Calculated properties

At the r²SCAN+rVV10 level, Ru4PoTe7 (space group R3) shows a ΔEf of -0.36 eV/atom.
According to DFT (PBEsol), tetragonal TaPtNi2 (space group P4/mmm, No. 123) has a K0 of 259 GPa.
At the r²SCAN+rVV10 level, Ba2Sc2Bi2P (space group I4/mmm) shows a volume per atom of 31.9 Å^3/atom.
According to HSE06 hybrid DFT, tetragonal Li2TlAlTe4 (space group I-4, No. 82) has a calculated smallest direct gap of 1.97 eV, a bandgap calculated with spin–orbit coupling (SOC) of 1.42 eV and a calculated minimum direct band gap with spin-orbit coupling of 1.68 eV.
At the r²SCAN+rVV10 level, orthorhombic Cs2KGaAs2 (space group Ibam, No. 72) shows an electron effective mass m* of 0.19 m_0.
At the r²SCAN+rVV10 level, rhombohedral Na4SrAs2 (space group R-3m, No. 166) shows an E_hull of 38 meV/atom, an E_coh per atom of 2.53 eV/atom and a density of 3.12 g/cm3.
At the DD-RSH-CAM level, CuAlSiTe4 (space group I-4) shows a calculated band-gap energy of 1.80 eV.
At the r2SCAN meta-GGA level, triclinic CaAl2Si2O8 (space group P-1, No. 2) shows a hole effective mass at 3° from [111] of 4.3 m_0, a hole eff. mass (18° from c) of 13 m_0 and a hole effective mass at 6° from [1−10] of 31 m_0.
At the r²SCAN+U level, a neutral B-site vacancy in hexagonal Fe2BP3O12 (space group P63/m, No. 176) (B-rich) shows a change in total magnetization of 1 μ_B.
According to r²SCAN+rVV10, InSe(0001) [P63/mmc] grown on Li3N(10-10) has an interface separation energy of 0.42 J/m^2, a closest atomic contact across the interface of 2.54 Å and an interfacial dipole shift of 1.53 eV.
At the r2SCAN meta-GGA level, tetragonal TiNbGe2Sb2 (space group P4mm, No. 99) shows a principal component of the electric field gradient at the titanium site of -2.30 ×10²¹ V/m², a ηQ(Ti) of 0.00, a Ti quadrupolar coupling magnitude of 13.7 MHz, a highest Ti NQR frequency of 2.94 MHz, a principal component of the electric field gradient at the niobium site of -5.30 ×10²¹ V/m² and a ηQ(Nb) of 0.00.
At the r2SCAN meta-GGA level, orthorhombic LaO(NO3) (space group Amm2, No. 38) shows a ΔEf of -1.78 eV/atom.